Simulation summary

Formula; Symmetry; Method; Result
Cu2ZnSiS4 (copper zinc silicon sulfide); Pmn21; r2SCAN shifted to the HSE06 gap; "n(0) 2.49; electronic dielectric constant 6.21; refractive index n (λ = 589 nm) 2.62; static electronic birefringence 0.074; Δn(589 nm) 0.091; optical absorption edge at 1 μm⁻¹ (direct transitions only) 2.94 eV"
C7H8CuIN2O2; P-1; r2SCAN+rVV10 shifted to the HSE06 gap; "n(0) 1.91; electronic dielectric constant 3.64; refractive index n (λ = 589 nm) 2.01; static electronic birefringence 0.308; Δn(589 nm) 0.400; optical absorption edge at 1 μm⁻¹ (direct transitions only) 2.55 eV"
CsNH2; P1; r2SCAN shifted to the HSE06 gap; "n(0) 1.64; electronic dielectric constant 2.68; refractive index n (λ = 589 nm) 1.67; static electronic birefringence 0.059; Δn(589 nm) 0.088; Abbe number 23"
Rb2Ca(CO3)2; R-3m; r2SCAN shifted to the HSE06 gap; "n(0) 1.60; electronic dielectric constant 2.55; refractive index n (λ = 589 nm) 1.61; static electronic birefringence 0.141; Δn(589 nm) 0.148; Abbe number 66"
GeAs4S8; F-43m; r2SCAN shifted to the HSE06 gap; "n(0) 3.29; electronic dielectric constant 10.8; refractive index n (λ = 589 nm) 4.17; optical absorption edge at 1 μm⁻¹ (direct transitions only) 2.07 eV; calculated E_onset − Eg 0.61 eV; optical absorption edge at 10 μm⁻¹ (direct transitions only) 2.28 eV"
KPrF4; Pnma; r2SCAN shifted to the HSE06 gap; "n(0) 1.52; electronic dielectric constant 2.30; refractive index n (λ = 589 nm) 1.53; static electronic birefringence 0.009; Δn(589 nm) 0.010; Abbe number 93"
Li2NpBr6; P-31m; r2SCAN+rVV10 shifted to the HSE06 gap; "n(0) 1.88; electronic dielectric constant 3.55; refractive index n (λ = 589 nm) 1.93; static electronic birefringence 0.033; Δn(589 nm) 0.036; Abbe number 23"
RbCuSe4; P212121; r2SCAN+rVV10 shifted to the HSE06 gap; "n(0) 2.79; electronic dielectric constant 7.78; refractive index n (λ = 589 nm) 3.18; static electronic birefringence 0.762; Δn(589 nm) 0.828; optical absorption edge at 1 μm⁻¹ (direct transitions only) 1.89 eV"
C7H4OBr2; P21/m; r2SCAN+rVV10 shifted to the HSE06 gap; "n(0) 2.02; electronic dielectric constant 4.07; refractive index n (λ = 589 nm) 2.16; static electronic birefringence 0.648; Δn(589 nm) 0.794; optical absorption edge at 1 μm⁻¹ (direct transitions only) 3.00 eV"
BiNbO4; C2; r2SCAN shifted to the HSE06 gap; "n(0) 2.21; electronic dielectric constant 4.87; refractive index n (λ = 589 nm) 2.28; static electronic birefringence 0.273; Δn(589 nm) 0.314; Abbe number 22"
Ag2InF5 (silver indium fluoride); Pnma; r2SCAN shifted to the HSE06 gap; "n(0) 1.68; electronic dielectric constant 2.81; refractive index n (λ = 589 nm) 1.70; static electronic birefringence 0.009; Δn(589 nm) 0.010; Abbe number 39"
ZnNbF6 (zinc niobium fluoride); P312; r2SCAN shifted to the HSE06 gap; "n(0) 1.57; electronic dielectric constant 2.48; refractive index n (λ = 589 nm) 1.60; static electronic birefringence 0.022; Δn(589 nm) 0.018; optical absorption edge at 1 μm⁻¹ (direct transitions only) 2.40 eV"
C16H15F3N2S; P-1; r2SCAN+rVV10 shifted to the HSE06 gap; "n(0) 1.77; electronic dielectric constant 3.15; refractive index n (λ = 589 nm) 1.82; static electronic birefringence 0.321; Δn(589 nm) 0.373; Abbe number 20"
K2Li2SnTe4 (potassium lithium tin telluride); Fmm2; r2SCAN+rVV10 shifted to the HSE06 gap; "n(0) 2.49; electronic dielectric constant 6.18; refractive index n (λ = 589 nm) 2.84; static electronic birefringence 0.214; Δn(589 nm) 0.313; optical absorption edge at 1 μm⁻¹ (direct transitions only) 2.35 eV"
TlPuCl4; C2/c; r2SCAN+rVV10 shifted to the HSE06 gap; "n(0) 1.81; electronic dielectric constant 3.26; refractive index n (λ = 589 nm) 1.84; static electronic birefringence 0.049; Δn(589 nm) 0.052; Abbe number 36"
Bi12RuO20 (bismuth ruthenium oxide); I23; r2SCAN shifted to the HSE06 gap + spin-orbit coupling; "n(0) 2.49; electronic dielectric constant 6.20; refractive index n (λ = 589 nm) 2.78; optical absorption edge at 1 μm⁻¹ (direct transitions only) 1.83 eV; calculated E_onset − Eg 0.01 eV; optical absorption edge at 10 μm⁻¹ (direct transitions only) 2.05 eV"
Ca2TaMoO6 (calcium tantalum molybdenum oxide); P21/c; r2SCAN+U shifted to the HSE06 gap; "n(0) 2.21; electronic dielectric constant 4.89; refractive index n (λ = 589 nm) 2.32; static electronic birefringence 0.024; Δn(589 nm) 0.030; optical absorption edge at 1 μm⁻¹ (direct transitions only) 3.01 eV"
FeB2O4; P-1; r2SCAN+U shifted to the HSE06 gap; "n(0) 1.80; electronic dielectric constant 3.25; refractive index n (λ = 589 nm) 1.82; static electronic birefringence 0.011; Δn(589 nm) 0.012; Abbe number 53"
Na2CuSiS4; I-4; r2SCAN shifted to the HSE06 gap; "n(0) 2.39; electronic dielectric constant 5.70; refractive index n (λ = 589 nm) 2.56; static electronic birefringence 0.191; Δn(589 nm) 1.111; optical absorption edge at 1 μm⁻¹ (direct transitions only) 1.84 eV"
Ba5(AsO4)2(SO4)S; Pm; r2SCAN shifted to the HSE06 gap; "n(0) 1.80; electronic dielectric constant 3.24; refractive index n (λ = 589 nm) 1.83; static electronic birefringence 0.017; Δn(589 nm) 0.020; Abbe number 39"
NiIn10S10 (nickel indium sulfide); Pbam; r2SCAN shifted to the HSE06 gap; "n(0) 3.34; electronic dielectric constant 11.1; refractive index n (λ = 589 nm) 3.49; static electronic birefringence 0.849; Δn(589 nm) 0.878; optical absorption edge at 1 μm⁻¹ (direct transitions only) 0.36 eV"
Cd3SiO5 (tricadmium silicate); P4/nmm; r2SCAN shifted to the HSE06 gap; "n(0) 1.93; electronic dielectric constant 3.73; refractive index n (λ = 589 nm) 1.99; static electronic birefringence 0.010; Δn(589 nm) 0.012; optical absorption edge at 1 μm⁻¹ (direct transitions only) 3.41 eV"
MgTaVO6 (magnesium tantalum vanadium oxide); P42nm; r2SCAN shifted to the HSE06 gap; "n(0) 2.51; electronic dielectric constant 6.28; refractive index n (λ = 589 nm) 2.76; static electronic birefringence 0.060; Δn(589 nm) 0.033; optical absorption edge at 1 μm⁻¹ (direct transitions only) 2.69 eV"
C11H11CaNO7; P-1; r2SCAN+rVV10 shifted to the HSE06 gap; "n(0) 1.73; electronic dielectric constant 2.99; refractive index n (λ = 589 nm) 1.79; static electronic birefringence 0.300; Δn(589 nm) 0.327; Abbe number 13"